DFT results

monoclinic ThTe2I2 [No. 12] was studied in r²SCAN+D4, where its cell volume V (20 atoms) equals 819.8 Å³.